HSE predicts that a (010)-oriented monoclinic ordered Mg<sub>0.5</sub>Hg<sub>0.5</sub>Se surface in Cm, monoclinic (6.4 Å film) has a calculated bandgap of 2.40 eV.
HSE predicts that triclinic C<sub>10</sub>H<sub>10</sub>Cl<sub>2</sub>N<sub>2</sub>OS in P-1, triclinic has a calculated bandgap of 3.62 eV.